With r2SCAN+rVV10, we obtain for K2LiAlH3F3 in R-3m, No. 166 a unit-cell volume (hexagonal axes) of 702.6 Å³, a number of atoms in the cell of 60 and a volume per atom of 11.71 Å³.
Calculations on InGaAlSb3 in P3m1 with AM05 yield a unit-cell volume (6 atoms) of 187.5 Å³.